Simulation summary

When ZnWO2Cl4 (space group Cm) is calculated with r2SCAN+D4, the net magnetic moment is 0.00 μB per formula unit.

When Ag4Ir3Nb(SO4)8 (space group C2/m) is calculated with r2SCANh (remark: the magnetic order is undecided), the net magnetic moment is 2.00 μB per formula unit.

We ran r²SCAN on Co5Ni2 (space group C2/m) and found that its net magnetic moment is 10.54 μB per formula unit.

We ran HSE06 on kesterite Cu2ZnSiTe4 and found that its net magnetic moment is 0.00 μB per formula unit.

We ran r²SCAN on CsRbAu2 (space group Fm-3m) and found that its net magnetic moment is 0.00 μB per formula unit.

When Rb2Co3SnF12 (space group R-3m) is calculated with PBE+U (remark: another spin order may be lower), the net magnetic moment is 9.0 μB per formula unit.

When MnScO4 (space group I41/a) is calculated with r²SCAN, the net magnetic moment is 0.00 μB per formula unit.

We ran r2SCAN+rVV10 on MgZnGa2Al2Te2Se6 (space group P-3m1) and found that its net magnetic moment is 0.00 μB per formula unit.

When V2Cu (space group P2_1/m) is calculated with OFR2, the net magnetic moment is 0.00 μB per formula unit.

When Pb3Mo15Se19 (space group P21/m) is calculated with r²SCAN, the net magnetic moment is 0.00 μB per formula unit.

When Cu2B2O5 (space group P-1) is calculated with r2SCAN+U, the net magnetic moment is 0.00 μB per formula unit.

When Fe9PtPd2 (space group P-3m1) is calculated with r²SCAN (remark: another spin order may be lower), the net magnetic moment is 27.03 μB per formula unit.

When RbCu3Br4 (space group P2) is calculated with r2SCAN+rVV10, the net magnetic moment is 0.00 μB per formula unit.

We ran r2SCAN+rVV10 on BiVSe4 (space group Cmmm) (remark: another spin order may be lower) and found that its net magnetic moment is 0.65 μB per formula unit.

When KTlHfTiTe4 (space group P2/m) is calculated with r²SCAN, the net magnetic moment is 0.09 μB per formula unit.

When Zr2MnIr (space group P4/mmm) is calculated with r²SCAN, the net magnetic moment is 2.2 μB per formula unit.

When La4Ce2CoSn2 (space group Amm2) is calculated with AM05+SOC (remark: another spin order may be lower), the net magnetic moment is 1.72 μB per formula unit.

When ThAl4Si2 (space group Cmmm) is calculated with r2SCAN+rVV10, the net magnetic moment is 0.00 μB per formula unit.

We ran PBEsol on Ru2Al2Co (space group R3m) (remark: doubtful; another spin order may be lower) and found that its net magnetic moment is 0.80 μB per formula unit.

When Ga7Te8I5 (space group Pm) is calculated with r²SCAN, the net magnetic moment is 0.00 μB per formula unit.

When Rb2InIrTe2S2 (space group R-3m) is calculated with r2SCAN+rVV10, the net magnetic moment is 0.00 μB per formula unit.

When Ba3CaHg2 (space group P4/mmm) is calculated with r²SCAN, the net magnetic moment is 0.00 μB per formula unit.

When IrTe6Br3 (space group R-3c) is calculated with HSE06+D3, the net magnetic moment is 0.00 μB per formula unit.

When Si2(CN2)N2 (space group Aea2) is calculated with r²SCAN, the net magnetic moment is 0.00 μB per formula unit.

We ran LDA on MnZnPCl (space group R3m) (remark: not the ground state; doubtful: the k-mesh, or the interpolation on it, may be too coarse) and found that its net magnetic moment is 4.89 μB per formula unit.

When Ta3VSe8 (space group P3m1) is calculated with HSEsol (remark: another spin order may be lower), the net magnetic moment is 2.80 μB per formula unit.

We ran HSEsol on BaLaLuO4 (space group Pnma) and found that its net magnetic moment is 0.00 μB per formula unit.

We ran HSE06 on Cu5In2Al3O10 (space group C2/m) and found that its net magnetic moment is 0.00 μB per formula unit.

We ran r2SCAN+U on NaMnP2O7 (space group C2) and found that its net magnetic moment is 0.00 μB per formula unit.

When VS2 (space group P6_3/mmc) is calculated with rVV10 (remark: other calculations of this phase find no net moment), the net magnetic moment is 0.68 μB per formula unit.

We ran r2SCAN+rVV10 on BaPbF6 (space group P-1) and found that its net magnetic moment is 0.00 μB per formula unit.

When Sr12GeAs3N4 (space group Pm) is calculated with r²SCAN (remark: the magnetic order is undecided), the net magnetic moment is 0.56 μB per formula unit.